Computed values

According to HSE06 hybrid DFT, Sm2MgIrO6 in #14 has an ε_∞ of 4.74, a refractive index n of 2.18, an optical birefringence of 0.063, a normal-incidence reflectivity from ε_∞ of 0.137 and an electronic polarizability of 15.7 Å³ per formula unit.
According to r2SCAN meta-GGA, CuMoS3 in #26 has a net spin moment of 0.0 Bohr magnetons per atom.
At the rVV10 level, Nb2RuCo3 in #166 (-1.5% biaxial strain in the (0001) plane) shows a density of states within about 0.2 eV of the Fermi energy of 1.482 states/eV per atom.
At the r2SCAN meta-GGA level, V4C2AsP in #187 shows a bulk modulus of 226 GPa.
According to r2SCAN meta-GGA, LaScRu in #129 has a lanthanum 5d density of states at the Fermi energy per eV per lanthanum atom of 0.88, a lanthanum 4f density of states at the Fermi energy per eV per lanthanum atom of 0.030, a scandium 3d density of states at the Fermi energy per eV per scandium atom of 0.58 and a ruthenium 4d density of states at the Fermi energy per eV per ruthenium atom of 0.23.
At the PET-OMat-S+D3(BJ) (machine-learned potential) level, AuAlS2 in #13 (+1.5% uniaxial strain along [001]) shows a min. optical phonon freq. at Γ (imag. as negative) of 44.61 cm⁻¹.
According to r2SCAN+U, Ni2MoO5 in #1 has a cell volume per atom of 11 Å^3/atom.
According to r2SCAN meta-GGA, AgIrO4 in #2 has a net spin moment of 0.0 Bohr magnetons per atom.